DFT results

According to Boltzmann equation in PET-MAD, on a structure that the potential relaxed and DFT didn't, with P's mass set to 74.9, rhombohedral Ga3PO7 (space group R3m, rhombohedral) (temperature: 300, mass of: P, mass: 74.9) has an average lattice thermal conductivity at room temperature from the Boltzmann transport equation (machine-learned potential, mass of one element changed) of 4.63 W/m·K, a κ_L along the highest-κ_L direction with one element's mass modified (BTE, MLIP, 300 K) of 4.80 W/m·K, a Boltzmann-transport lattice thermal conductivity κ_l along the poorest-conducting direction at room temperature from a machine-learned force field after mass substitution on one element of 4.54 W/m·K, a lattice thermal conductivity anisotropy ratio κ_max/κ_min at room temperature (BTE, machine-learned potential, one element's mass changed) of 1.06, an average isotopically pure lattice thermal conductivity at room temperature (BTE, machine-learning potential, atomic mass of one element changed) of 4.64 W/m·K and a MLIP-BTE average phonon linewidth normalized by frequency at room temperature with mass substitution on one element of 2.98 %.